Computed values

According to r2SCAN+D3(BJ)-ATM, Si3GeO8 (space group P1, No. 1) has a volume of the conventional unit cell of 206.6 Å³ and a number of formula units Z of 1.

At the PBE+U level, EuOsC2 (space group Cmcm) shows a unit cell volume of 251.8 Å³ and a number of atoms in the cell of 16.

According to LDA, CaZnCd2O4 (space group P-42m) has a volume of the unit cell of 117.4 Å³ and a number of formula units Z of 1.

According to r2SCAN, Zn7Se4S2Te (space group Cm, No. 8) has a cell volume (28 atoms) of 631.0 Å³ and a volume per atom of 22.54 Å³.

According to r2SCAN+rVV10, Ir2WTe6 (space group P-1, No. 2) has a volume of the conventional unit cell of 456.7 Å³, a number of atoms in the cell of 18 and a volume per atom of 25.37 Å³.

At the r2SCAN level, Tb5Ni2Sb (space group I4/mcm, No. 140) shows a volume of the unit cell (32 atoms) of 777.9 Å³.

At the MACE-MPA-0 (machine-learned potential) level, Zn4HgTe5 (space group R3m, No. 160) shows a unit cell volume (hexagonal axes) of 935.7 Å³ and a number of formula units Z of 3.

At the PBEsol level, Co2AgAl4 (space group R-3m, No. 166) shows a unit cell volume (hexagonal axes) of 288.8 Å³ and a number of formula units Z of 3.

According to r2SCAN+rVV10, Zr2TiTe6 (space group C2/m, No. 12) has a unit-cell volume (Z = 2) of 535.9 Å³.

According to LDA, MgTaNi2 (space group P4/mmm, No. 123) has a unit cell volume (Z = 1) of 56.62 Å³.

According to LDA, CdO (space group Pm-3m, No. 221) has a unit cell volume (Z = 1) of 23.34 Å³.

According to r2SCAN, V3W2Os3 (space group P-4m2) has a volume of the unit cell of 229.8 Å³, a number of atoms in the cell of 16 and a volume per atom of 14.36 Å³.

At the SevenNet-l3i5+D3(BJ) (machine-learned potential) level, LaTaO4 (space group P-4m2) (remark: doubtful) shows a volume of the conventional unit cell of 67.60 Å³, a number of atoms in the cell of 6 and a volume per atom of 11.27 Å³.

According to GFN1-xTB (tight binding), Ga6PAs5 (space group C222) has a unit cell volume of 570.1 Å³, a number of atoms in the cell of 24 and a volume per atom of 23.75 Å³.

According to HSE06, GaAlNAs (space group R3m, No. 160) has a cell volume V (hexagonal axes) of 392.0 Å³ and a number of formula units Z of 6.

At the HSE06 level, Li2HfO3 (space group C2/m, No. 12) shows a volume of the unit cell (Z = 4) of 241.4 Å³ and a volume per atom of 10.06 Å³.

According to PBE, Al2Ga2AsPSb2 (space group Pm, No. 6) has a volume of the conventional unit cell (8 atoms) of 208.7 Å³.

At the r2SCAN+rVV10 level, Rb2PbCl2F4 (space group I4/mmm, No. 139) shows a unit cell volume of 474.1 Å³, a number of formula units Z of 2 and a volume per atom of 26.34 Å³.

According to PET-OMAD-S (machine-learned potential), TaSbO5 (space group Pm, No. 6) has a volume of the unit cell (7 atoms) of 96.65 Å³.

According to PBE, LaYO3 (space group P3m1, No. 156) has a unit-cell volume (5 atoms) of 76.11 Å³.

At the PBE level, Zr2CN (space group P4/mmm, No. 123) shows a unit cell volume (4 atoms) of 50.06 Å³.

At the rev-vdW-DF2 level, MgAl2Se4 (space group R-3m, No. 166) shows a unit cell volume (hexagonal axes, 21 atoms) of 509.1 Å³.

At the r2SCAN level, defect chalcopyrite CdAl2Te4 shows a unit cell volume of 463.1 Å³ and a number of atoms in the cell of 14.

According to PET-OMat-S (machine-learned potential), TiIrPtCo (space group Pmmm, No. 47) has a volume of the unit cell of 55.19 Å³, a number of atoms in the cell of 4 and a volume per atom of 13.80 Å³.